Computed values

Calculations on mercurous tungstate (C2/c) with r2SCAN+D4 yield a density-of-states mass of the electrons of 1.88 mₑ, an electrons' least distance to the next band, among the states near their edge of 0.04 eV, an electron mass in the lightest direction of 0.25 mₑ, an electron mass in the heaviest direction of 3.31 mₑ, an electrons' distance to the next band at their edge of 0.35 eV and a density-of-states mass of the holes of 1.18 mₑ.
Calculations on titanium tin sulfide (TiSnS4) (P3m1) with GLLB-SC yield a calculated band gap of 1.05 eV.
Calculations on cadmium metastannate (Pnma) (temperature: 300) with Boltzmann equation in PET-MAD, on a structure that the potential relaxed and DFT didn't yield a mean lattice thermal conductivity at 300 K by the Boltzmann equation in a learned potential of 3.58 W/(m K), a lattice thermal conductivity in its best direction at 300 K by the Boltzmann equation in a learned potential of 3.97 W/(m K), a lattice thermal conductivity in its worst direction at 300 K by the Boltzmann equation in a learned potential of 3.07 W/(m K), a ratio of the best direction's lattice thermal conductivity to the worst's at 300 K by the Boltzmann equation in a learned potential of 1.29, a mean lattice thermal conductivity with one isotope of each element at 300 K by the Boltzmann equation in a learned potential of 3.60 W/(m K) and a mean width of the phonons, as a share of their frequency, at 300 K by the Boltzmann equation in a learned potential of 3.5 %.
With PBE, we obtain for lithium hexafluoroantimonate (R-3) a volume of 14.7 Å³ per atom.
With r2SCAN+rVV10, we obtain for ordered InSe0.5S0.5 (C2) a volume of 24.0 Å³ per atom.
Calculations on sodium aluminum telluride (NaAlTe2) (Fdd2) with r2SCAN+rVV10 yield a volume of 31.5 Å³ per atom.
Calculations on nickel zinc gallium antimonide (Ni3Zn3GaSb) (Amm2) (at 12 gigapascals) with PBEsol yield a lattice constant a of 4.168 Å, a lattice constant b of 5.251 Å, a lattice constant c of 9.095 Å, a density of 9.405 g/cm³, a mean distance to the nearest neighbour of 2.473 Å and a shortest distance from Ga to its first shell of neighbours of 2.456 Å.
With rev-vdW-DF2, we obtain for a sheet of 3R-MoTe2 (R3m) (1 layer) a cleavage energy of 0.36 J/m².
Calculations on 1T-niobium disulfide with optB86b-vdW yield a net magnetic moment of 0.00 μB per atom.
With PBEsol, Reuss's bound at 300 K, we obtain for lanthanum thorium beryllium silicide (La2ThBe3Si3) (P6_3/mmc) a Reuss bulk modulus at 300 K by PBEsol of 90.9 GPa.
With PBE+D4, we obtain for cubic boron arsenide (F-43m) (+3% biaxial strain in (001), no Poisson relaxation) a mean electron effective mass of 0.31 electron masses.
With LDA, we obtain for YAg (Pm-3m) (on the lattice of YIn) a density of states within about 0.2 eV of the Fermi level of 0.663 states/eV per atom and a mean Fermi velocity of 5.344 10⁵ m/s.
Calculations on cesium hexachlorogermanate (Fm-3m) with PBEsol yield a Poisson's ratio (Hill average) of 0.272, a longitudinal speed of sound in a polycrystal of 2.410 km/s, a transverse speed of sound in a polycrystal of 1.349 km/s and an elastic Debye temperature of 144.6 K.
With isotropic Eliashberg theory in PBEsol, we obtain for NaZr2AsTe2 (R-3m) a superconducting temperature by isotropic Eliashberg theory of 0.5 K.
Calculations on IrSBr5 (P-1) with r2SCAN+rVV10 yield a formation energy of -0.26 eV per atom.
Calculations on MgIn2S4 (P3m1) with r²SCAN yield a formation energy of -0.97 eV per atom.
Calculations on CaAlSiH (P3m1) with rev-vdW-DF2 yield a volume of 17.2 Å³ per atom.
With VASP (PBEsol with hybrid band edges), we obtain for ZnO grown in a hydrogen ambient (10^0 bar, 1300 °C, anion share 1) with Li at a doping level of 10^20.3 cm⁻³ (remark: hydrogen from H2 or its compound with the anion, whichever gives it the lower chemical potential) an acceptor level of 0.400 eV.
Calculations on lanthanum rhodium hydride (LaRhH5) (Immm) with r2SCAN+rVV10 yield a formation energy of -0.58 eV per atom.
Calculations on zircon-type scandium arsenate with r²SCAN yield a density of 4.41 g/cm³, an energy above competing phases of -117 meV/atom and a cohesive energy of 5.51 eV/atom.
Calculations on GaAlF4 (P21/m) with r2SCAN+D4 yield a volume of 13.3 Å³ per atom.
With rev-vdW-DF2, we obtain for a freestanding sheet of tin copper oxide (Sn2CuO3) (P4/nmm) (2-layer-thick film) a cleavage energy of 0.42 J/m².
With HSE06, we obtain for thallium titanium chloride (Tl2TiCl6) (Fm-3m) a calculated band gap of 3.00 eV.
Calculations on lithium fluoride with LDA yield a Poisson's ratio (Hill average) of 0.211, a longitudinal speed of sound in a polycrystal of 7.680 km/s, a transverse speed of sound in a polycrystal of 4.650 km/s and an elastic Debye temperature of 782.1 K. As measured, LiF (Fm-3m) has a Poisson's ratio of 0.225, a longitudinal speed of sound of 7.2 km/s (298 K), a transverse speed of sound of 4.308 km/s (rock salt, 298 K, adiabatic, Hill average from single-crystal constants, ultrasonic pulse) and a Debye temperature of 740 K (value at 0 K).